DFT results

* tetragonal UBa2O2I2F4 [I4/mmm]: DFT-r2SCAN theoretical Kane energy EP of the lowest direct interband transition 0.00 eV
* monoclinic ordered Mg0.5Zn0.5SiP2 [Pc], gap: HSE06, wavelength: 589, thickness: 500: DFT-r2SCAN theoretical Kane energy EP of the lowest direct interband transition 0.26 eV
* Cu3PSeS3 [Pmn21], gap: HSE06, wavelength: 589, thickness: 500: r2SCAN+rVV10 theoretical Kane energy EP of the lowest direct interband transition 0.94 eV
* orthorhombic AlCaF5 [Pnma], gap: HSE06, wavelength: 589, thickness: 500: DFT-r2SCAN theoretical Kane energy EP of the lowest direct interband transition 0.00 eV